Computed values

Cu3Ag [#139] by PBEsol → heat of formation 0.08 eV per atom